Simulation summary

BaZrSe2S [P4/mmm] was studied in r²SCAN+rVV10, where its mean Bader charge (Ba) equals 1.56 e, its mean Bader charge (Zr) equals 2.12 e, its mean Bader charge (Se) equals -1.22 e and its mean Bader charge (S) equals -1.24 e. Within DFT-r2SCAN, Ta3Ru4Ge [Pmmm] is found to have a mean Bader charge (Ta) of 1.28 e, a mean Bader charge (Ru) of -0.96 e and a mean Bader charge (Ge) of 0.00 e. Mn5CrO8 [C2/m] was studied in r²SCAN+U, where its mean Bader charge (Mn) equals 1.69 e, its mean Bader charge (Cr) equals 1.86 e and its mean Bader charge (O) equals -1.29 e. Within r²SCAN+rVV10, WMoTeSe2S [P3m1] is found to have a mean Bader charge (W) of 0.91 e, a mean Bader charge (Mo) of 1.21 e, a mean Bader charge (Te) of -0.31 e, a mean Bader charge (Se) of -0.56 e and a mean Bader charge (S) of -0.69 e. PdCu2Au6 [C2/m] was studied in DFT-r2SCAN, where its mean Bader charge (Pd) equals 0.08 e, its mean Bader charge (Cu) equals 0.39 e and its mean Bader charge (Au) equals -0.14 e. Within DFT-r2SCAN, YMg3Rh4 [P4/mmm] is found to have a mean Bader charge (Y) of 1.56 e, a mean Bader charge (Mg) of 1.58 e and a mean Bader charge (Rh) of -1.57 e. Ni4Zn [I4/m] was studied in DFT-r2SCAN, where its mean Bader charge (Ni) equals -0.07 e and its mean Bader charge (Zn) equals 0.29 e. Within DFT-r2SCAN, Ir3PdGa4 [P4/mmm] is found to have a mean Bader charge (Ir) of -0.93 e, a mean Bader charge (Pd) of -0.44 e and a mean Bader charge (Ga) of 0.81 e. Hf2Pd3Cu3 [R32] was studied in DFT-r2SCAN, where its mean Bader charge (Hf) equals 1.71 e, its mean Bader charge (Pd) equals -0.79 e and its mean Bader charge (Cu) equals -0.34 e. Within r²SCAN+rVV10, CsK2TeCl [Cmcm] is found to have a mean Bader charge (Cs) of 0.83 e, a mean Bader charge (K) of 0.78 e, a mean Bader charge (Te) of -1.51 e and a mean Bader charge (Cl) of -0.87 e. Sr3AlGe3 [C2/m] was studied in DFT-r2SCAN, where its mean Bader charge (Sr) equals 1.31 e, its mean Bader charge (Al) equals 1.11 e and its mean Bader charge (Ge) equals -1.68 e. WIrPt [Imm2] was studied in DFT-r2SCAN, where its mean Bader charge (W) equals 1.16 e, its mean Bader charge (Ir) equals -0.55 e and its mean Bader charge (Pt) equals -0.61 e. Within DFT-r2SCAN, SrIrPtGa2 [P4/nmm] is found to have a mean Bader charge (Sr) of 1.43 e, a mean Bader charge (Ir) of -1.01 e, a mean Bader charge (Pt) of -1.41 e and a mean Bader charge (Ga) of 0.50 e. Within DFT-r2SCAN, Hf8Bi [I4/mmm] is found to have a mean Bader charge (Hf) of 0.19 e and a mean Bader charge (Bi) of -1.37 e. Within DFT-r2SCAN, SrPdAs [P63/mmc] is found to have a mean Bader charge (Sr) of 1.44 e, a mean Bader charge (Pd) of -0.60 e and a mean Bader charge (As) of -0.84 e. HgMnAl4Se8 [P-4] was studied in r²SCAN+rVV10, where its mean Bader charge (Hg) equals 0.43 e, its mean Bader charge (Mn) equals 1.14 e, its mean Bader charge (Al) equals 2.22 e and its mean Bader charge (Se) equals -1.31 e. K4W2OCl10 [I4/mmm] was studied in r²SCAN+U+rVV10, where its mean Bader charge (K) equals 0.88 e, its mean Bader charge (W) equals 2.19 e, its mean Bader charge (O) equals -1.07 e and its mean Bader charge (Cl) equals -0.68 e. Within r²SCAN+rVV10, Na4ICl3 [P2/c] is found to have a mean Bader charge (Na) of 0.88 e, a mean Bader charge (I) of -0.83 e and a mean Bader charge (Cl) of -0.89 e. Y2WRu5B2 [P4/mbm] was studied in DFT-r2SCAN, where its mean Bader charge (Y) equals 1.62 e, its mean Bader charge (W) equals 0.62 e, its mean Bader charge (Ru) equals -0.61 e and its mean Bader charge (B) equals -0.40 e. Within r²SCAN+rVV10, Yb4Bi3 [I-43d] is found to have a mean Bader charge (Yb) of 1.35 e and a mean Bader charge (Bi) of -1.80 e. BaSr2Ca [Pmm2] was studied in DFT-r2SCAN, where its mean Bader charge (Ba) equals 0.49 e, its mean Bader charge (Sr) equals 0.25 e and its mean Bader charge (Ca) equals -0.99 e. Hf2Pd3Zn2 [C2/m] was studied in DFT-r2SCAN, where its mean Bader charge (Hf) equals 1.74 e, its mean Bader charge (Pd) equals -1.12 e and its mean Bader charge (Zn) equals -0.05 e. RbAlTe2 [I4/mcm] was studied in r²SCAN+rVV10, where its mean Bader charge (Rb) equals 0.78 e, its mean Bader charge (Al) equals 1.99 e and its mean Bader charge (Te) equals -1.38 e. TaMo5 [C2/m] was studied in DFT-r2SCAN, where its mean Bader charge (Ta) equals 0.60 e and its mean Bader charge (Mo) equals -0.12 e.